Computed values

Compound & System & Functional & Theoretical band gap [eV] \\
\hline
Sr2Ag6Sn & (10-10) film, about 10 Å thick (on the ordered crystal's own axes), with Au for the outermost Ag & sX-LDA & 0.0 \\